DFT results

- InSc2La [P4/mmm]: PBEsol (remark: without LO-TO splitting) highest zone-center phonon frequency 193 cm⁻¹